Calculated properties

We ran DFT-r2SCAN on Cs3LaAsO3(AsO4) in P3m1 and found that its magnetic moment is 0.00 μB/formula unit.
When NbMnNi in Imma is calculated with DFT-r2SCAN, the magnetic moment is 0.00 μB/formula unit.
We ran DFT-r2SCAN on YPbH2 in P6_3/mmc and found that its magnetic moment is 0.00 μB/formula unit.
We ran DFT-r2SCAN on LaMnFeS4 in Imma and found that its magnetic moment is 0.00 μB/formula unit.
When MnZn2Ga2P4 in Cm is calculated with r2SCAN+rVV10, the magnetic moment is 1.70 μB/formula unit.
When SbTe in P-3m1 is calculated with rev-vdW-DF2, the magnetic moment is 0.00 μB/formula unit.
When Sr2LaTaO6 in P21/c is calculated with r2SCAN+rVV10, the magnetic moment is 0.00 μB/formula unit.
When Na2Mn3Br6Cl2 in R-3m is calculated with r2SCAN+U+rVV10, the magnetic moment is 0.00 μB/formula unit.
When Fe4Pt5 in I4/mmm is calculated with WC, the magnetic moment is 12.72 μB/formula unit.
When TaWCo6 in P-6m2 is calculated with DFT-r2SCAN, the magnetic moment is 0.00 μB/formula unit.
We ran r2SCAN+rVV10 on LiPrP in P63/mmc (remark: 4f moments left out) and found that its magnetic moment is 0.57 μB/formula unit.
When TbMnO3 in Pnma is calculated with DFT-r2SCAN (remark: 4f moments left out), the magnetic moment is 0.00 μB/formula unit.
We ran DFT (LDA) on Tb2O2S in I4/mmm (remark: another spin order may be lower) and found that its magnetic moment is 12.0 μB/formula unit.
We ran PBE+U on MgCr3O7 in R-3 (remark: another spin order may be lower) and found that its magnetic moment is 6.00 μB/formula unit.
We ran HSEsol on Rb2AgAuCl6 in I4/mmm and found that its magnetic moment is 0.00 μB/formula unit.
When Cd2CrAl3O8 in R-3m is calculated with PBEsol0 (remark: another spin order may be lower), the magnetic moment is 3.00 μB/formula unit.